{"compound": "chalcopyrite GaInSb2", "system": "holes", "method": "r2SCAN + SOC", "remark": "The undoped crystal's own electrons and holes change the coefficient by 10 μV/K or more up to 10¹⁸ per cm³ at 300 K, up to 10¹⁹ at 600 K and up to 10¹⁹ at 900 K, and the second set's often at heavier doping and lower temperature too. Those values, of which some even have their sign reversed, hang on the gap, and on giving electrons and holes the same relaxation time. r2SCAN usually makes a gap too narrow. HSE06 gives these bands a gap of 0.39 eV", "S at carrier concentration 1e+18 cm⁻³ and T = 300 K [μV K⁻¹]": 228, "S at carrier concentration 1e+19 cm⁻³ and T = 300 K [μV K⁻¹]": 198, "S at carrier concentration 1e+20 cm⁻³ and T = 300 K [μV K⁻¹]": 68}
{"compound": "wurtzite SiC", "system": "[1-100] axis strained by +2.4%, remaining dimensions unchanged", "method": "LDA", "strain energy per atom [meV atom⁻¹]": 9.114, "σ (uniaxial, tension positive) [GPa]": 11.91}
{"compound": "Ag2HgCl6", "space_group": "P21/c", "method": "r2SCAN+rVV10", "cell volume per atom [Å3/atom]": 24.4}
{"compound": "MnFeOs3", "space_group": "Cmcm", "system": "(001) surface, slab: large", "method": "RPBE", "E_ads(N) from RPBE [eV]": -0.94, "E_ads(O) from RPBE [eV]": -0.61, "RPBE adsorption energy difference E_ads(N) − E_ads(O) [eV]": -0.33}
{"compound": "GaLaTeO6", "space_group": "P-31c, trigonal", "method": "r2SCAN", "E above hull [meV atom⁻¹]": 0.0, "cohesive energy per atom [eV per atom]": 5.14, "ρ_calc [g/cm³]": 5.96, "ΔE_f with SOC [eV per atom]": -2.232}
{"compound": "NbAu4Zn3", "space_group": "P4/mmm", "method": "r2SCAN", "B_0 [GPa]": 148}
{"compound": "GaY3S6", "space_group": "Cmc2_1, orthorhombic", "method": "r2SCAN with independent particles and HSE06's gap, at 589 nm", "birefringence Δn at 589 nm for a photon energy below the direct gap": 0.061, "index of refraction at λ = 589 nm (if hν is below the direct bandgap)": 2.54}
{"compound": "AgPd2Ca2", "space_group": "Immm, orthorhombic", "method": "r2SCAN", "cell volume per atom [Å3/atom]": 21.8}